Ba3Cu2O10PtY2 (C2/m, monoclinic) / r2SCAN / √⟨u_a²⟩ of Ba at 298 K 0.075 Å / u_rms(Ba) along b at 298 K 0.081 Å / √⟨u_c²⟩ of Ba at 298 K 0.101 Å / √⟨u_a²⟩ of Y at 298 K 0.067 Å / u_rms(Y) along b at 298 K 0.065 Å / √⟨u_c²⟩ of Y at 298 K 0.066 Å
K6Na2MnW6O24·12H2O (R-3m, rhombohedral) / r2SCAN+U / √⟨u_c²⟩ of K at 298 K 0.134 Å / 298 K rms displacement ⟨u_⊥c²⟩^(1/2) of potassium atoms 0.147 Å / √⟨u_c²⟩ of Na at 298 K 0.157 Å / 298 K rms displacement ⟨u_⊥c²⟩^(1/2) of sodium atoms 0.134 Å / √⟨u_c²⟩ of Mn at 298 K 0.094 Å / 298 K rms displacement ⟨u_⊥c²⟩^(1/2) of manganese atoms 0.089 Å
La3TiSb5 (P63/mcm) / r2SCAN+rVV10 / √⟨u_c²⟩ of La at 298 K 0.085 Å / 298 K rms displacement ⟨u_⊥c²⟩^(1/2) of lanthanum atoms 0.092 Å / √⟨u_c²⟩ of Ti at 298 K 0.092 Å / 298 K rms displacement ⟨u_⊥c²⟩^(1/2) of titanium atoms 0.087 Å / √⟨u_c²⟩ of Sb at 298 K 0.088 Å / 298 K rms displacement ⟨u_⊥c²⟩^(1/2) of antimony atoms 0.088 Å
AlLa3MgSe7 (P6_3, hexagonal) / r2SCAN+rVV10 / √⟨u_c²⟩ of La at 298 K 0.107 Å / 298 K rms displacement ⟨u_⊥c²⟩^(1/2) of lanthanum atoms 0.095 Å / √⟨u_c²⟩ of Mg at 298 K 0.098 Å / 298 K rms displacement ⟨u_⊥c²⟩^(1/2) of magnesium atoms 0.102 Å / √⟨u_c²⟩ of Al at 298 K 0.087 Å / 298 K rms displacement ⟨u_⊥c²⟩^(1/2) of aluminum atoms 0.103 Å
LiPd (P-6m2, hexagonal) / r2SCAN / √⟨u_c²⟩ of Li at 298 K 0.116 Å / 298 K rms displacement ⟨u_⊥c²⟩^(1/2) of lithium atoms 0.129 Å / √⟨u_c²⟩ of Pd at 298 K 0.095 Å / 298 K rms displacement ⟨u_⊥c²⟩^(1/2) of palladium atoms 0.082 Å
Ba3BiCl3O3 (Pnma, orthorhombic) / r2SCAN+rVV10 / √⟨u_a²⟩ of O at 298 K 0.114 Å / u_rms(O) along b at 298 K 0.111 Å / √⟨u_c²⟩ of O at 298 K 0.140 Å / √⟨u_a²⟩ of Cl at 298 K 0.158 Å / u_rms(Cl) along b at 298 K 0.159 Å / √⟨u_c²⟩ of Cl at 298 K 0.133 Å
AuLiS (Fddd, orthorhombic) / r2SCAN / √⟨u_a²⟩ of S at 298 K 0.142 Å / u_rms(S) along b at 298 K 0.123 Å / √⟨u_c²⟩ of S at 298 K 0.135 Å
AgBaS3Y (Cmcm, orthorhombic) / r2SCAN / √⟨u_a²⟩ of Y at 298 K 0.083 Å / u_rms(Y) along b at 298 K 0.098 Å / √⟨u_c²⟩ of Y at 298 K 0.083 Å / √⟨u_a²⟩ of S at 298 K 0.094 Å / u_rms(S) along b at 298 K 0.098 Å / √⟨u_c²⟩ of S at 298 K 0.097 Å
O19Os4Sr7 (C2/m, monoclinic) / r2SCAN / √⟨u_a²⟩ of O at 298 K 0.097 Å / u_rms(O) along b at 298 K 0.109 Å / √⟨u_c²⟩ of O at 298 K 0.099 Å
Na2Fe2OSe2 (I4/mmm) / r2SCAN / √⟨u_c²⟩ of Na at 298 K 0.118 Å / 298 K rms displacement ⟨u_⊥c²⟩^(1/2) of sodium atoms 0.127 Å / √⟨u_c²⟩ of Fe at 298 K 0.115 Å / 298 K rms displacement ⟨u_⊥c²⟩^(1/2) of iron atoms 0.096 Å / √⟨u_c²⟩ of O at 298 K 0.109 Å / 298 K rms displacement ⟨u_⊥c²⟩^(1/2) of oxygen atoms 0.085 Å
BaLu2S4 (Pnma, orthorhombic) / r2SCAN / √⟨u_a²⟩ of S at 298 K 0.088 Å / u_rms(S) along b at 298 K 0.083 Å / √⟨u_c²⟩ of S at 298 K 0.089 Å
O4PRb3 (Pnma, orthorhombic) / r2SCAN / √⟨u_a²⟩ of Rb at 298 K 0.133 Å / u_rms(Rb) along b at 298 K 0.133 Å / √⟨u_c²⟩ of Rb at 298 K 0.138 Å / √⟨u_a²⟩ of P at 298 K 0.100 Å / u_rms(P) along b at 298 K 0.097 Å / √⟨u_c²⟩ of P at 298 K 0.100 Å
K2NiP2 (Cmcm) / r2SCAN / √⟨u_a²⟩ of K at 298 K 0.149 Å / u_rms(K) along b at 298 K 0.156 Å / √⟨u_c²⟩ of K at 298 K 0.145 Å / √⟨u_a²⟩ of Ni at 298 K 0.138 Å / u_rms(Ni) along b at 298 K 0.112 Å / √⟨u_c²⟩ of Ni at 298 K 0.101 Å
alpha-SV3 / r2SCAN / √⟨u_c²⟩ of V at 298 K 0.063 Å / 298 K rms displacement ⟨u_⊥c²⟩^(1/2) of vanadium atoms 0.065 Å / √⟨u_c²⟩ of S at 298 K 0.063 Å / 298 K rms displacement ⟨u_⊥c²⟩^(1/2) of sulfur atoms 0.072 Å
AgO8P2Sr2 (C2/m, monoclinic) / r2SCAN / √⟨u_a²⟩ of P at 298 K 0.081 Å / u_rms(P) along b at 298 K 0.088 Å / √⟨u_c²⟩ of P at 298 K 0.088 Å / √⟨u_a²⟩ of O at 298 K 0.099 Å / u_rms(O) along b at 298 K 0.118 Å / √⟨u_c²⟩ of O at 298 K 0.113 Å
BaLi2MgO8P2 (P-3, trigonal) / r2SCAN / √⟨u_c²⟩ of Li at 298 K 0.154 Å / 298 K rms displacement ⟨u_⊥c²⟩^(1/2) of lithium atoms 0.096 Å / √⟨u_c²⟩ of Ba at 298 K 0.067 Å / 298 K rms displacement ⟨u_⊥c²⟩^(1/2) of barium atoms 0.081 Å / √⟨u_c²⟩ of Mg at 298 K 0.071 Å / 298 K rms displacement ⟨u_⊥c²⟩^(1/2) of magnesium atoms 0.078 Å
CrF4Tl (C2/c, monoclinic) / r2SCAN+U / √⟨u_a²⟩ of Tl at 298 K 0.179 Å / u_rms(Tl) along b at 298 K 0.146 Å / √⟨u_c²⟩ of Tl at 298 K 0.208 Å / √⟨u_a²⟩ of Cr at 298 K 0.092 Å / u_rms(Cr) along b at 298 K 0.073 Å / √⟨u_c²⟩ of Cr at 298 K 0.077 Å
C7H7NO6Zn (C2/c) / r2SCAN+rVV10 / √⟨u_a²⟩ of N at 298 K 0.095 Å / u_rms(N) along b at 298 K 0.084 Å / √⟨u_c²⟩ of N at 298 K 0.146 Å / √⟨u_a²⟩ of H at 298 K 0.173 Å / u_rms(H) along b at 298 K 0.146 Å / √⟨u_c²⟩ of H at 298 K 0.209 Å
Tm2O2(CN2) (P-3m1) / r2SCAN / √⟨u_c²⟩ of N at 298 K 0.072 Å / 298 K rms displacement ⟨u_⊥c²⟩^(1/2) of nitrogen atoms 0.107 Å
LiSbSr (Pnma, orthorhombic) / r2SCAN+rVV10 / √⟨u_a²⟩ of Li at 298 K 0.167 Å / u_rms(Li) along b at 298 K 0.124 Å / √⟨u_c²⟩ of Li at 298 K 0.128 Å / √⟨u_a²⟩ of Sr at 298 K 0.099 Å / u_rms(Sr) along b at 298 K 0.104 Å / √⟨u_c²⟩ of Sr at 298 K 0.112 Å
AgO4Te (P2_1/c, monoclinic) / r2SCAN / √⟨u_a²⟩ of Ag at 298 K 0.085 Å / u_rms(Ag) along b at 298 K 0.077 Å / √⟨u_c²⟩ of Ag at 298 K 0.072 Å / √⟨u_a²⟩ of Te at 298 K 0.062 Å / u_rms(Te) along b at 298 K 0.053 Å / √⟨u_c²⟩ of Te at 298 K 0.051 Å
Ca2Ge3O8 (C2/m, monoclinic) / r2SCAN / √⟨u_a²⟩ of Ca at 298 K 0.069 Å / u_rms(Ca) along b at 298 K 0.073 Å / √⟨u_c²⟩ of Ca at 298 K 0.077 Å / √⟨u_a²⟩ of Ge at 298 K 0.067 Å / u_rms(Ge) along b at 298 K 0.060 Å / √⟨u_c²⟩ of Ge at 298 K 0.058 Å
BiCu2O2S2Y (P4mm, tetragonal) / r2SCAN / √⟨u_c²⟩ of O at 298 K 0.091 Å / 298 K rms displacement ⟨u_⊥c²⟩^(1/2) of oxygen atoms 0.076 Å / √⟨u_c²⟩ of S at 298 K 0.093 Å / 298 K rms displacement ⟨u_⊥c²⟩^(1/2) of sulfur atoms 0.096 Å
Se3UV (Pnma, orthorhombic) / r2SCAN / √⟨u_a²⟩ of Se at 298 K 0.087 Å / u_rms(Se) along b at 298 K 0.092 Å / √⟨u_c²⟩ of Se at 298 K 0.093 Å
BaGaGeH (P3m1, trigonal) / r2SCAN / √⟨u_c²⟩ of Ba at 298 K 0.105 Å / 298 K rms displacement ⟨u_⊥c²⟩^(1/2) of barium atoms 0.092 Å / √⟨u_c²⟩ of Ga at 298 K 0.098 Å / 298 K rms displacement ⟨u_⊥c²⟩^(1/2) of gallium atoms 0.089 Å / √⟨u_c²⟩ of Ge at 298 K 0.110 Å / 298 K rms displacement ⟨u_⊥c²⟩^(1/2) of germanium atoms 0.084 Å
AgAuF4 (I4/mcm) / r2SCAN / √⟨u_c²⟩ of Ag at 298 K 0.127 Å / 298 K rms displacement ⟨u_⊥c²⟩^(1/2) of silver atoms 0.123 Å / √⟨u_c²⟩ of Au at 298 K 0.110 Å / 298 K rms displacement ⟨u_⊥c²⟩^(1/2) of gold atoms 0.104 Å / √⟨u_c²⟩ of F at 298 K 0.143 Å / 298 K rms displacement ⟨u_⊥c²⟩^(1/2) of fluorine atoms 0.147 Å
AlGa2InO6 (C2/c, monoclinic) / r2SCAN / √⟨u_a²⟩ of In at 298 K 0.080 Å / u_rms(In) along b at 298 K 0.057 Å / √⟨u_c²⟩ of In at 298 K 0.055 Å / √⟨u_a²⟩ of Ga at 298 K 0.064 Å / u_rms(Ga) along b at 298 K 0.066 Å / √⟨u_c²⟩ of Ga at 298 K 0.061 Å
Sr3CaIrO6 (R-3c) / r2SCAN / √⟨u_c²⟩ of O at 298 K 0.077 Å / 298 K rms displacement ⟨u_⊥c²⟩^(1/2) of oxygen atoms 0.087 Å
Bi2ClErO4 (P4/mmm, tetragonal) / r2SCAN / √⟨u_c²⟩ of Cl at 298 K 0.136 Å / 298 K rms displacement ⟨u_⊥c²⟩^(1/2) of chlorine atoms 0.125 Å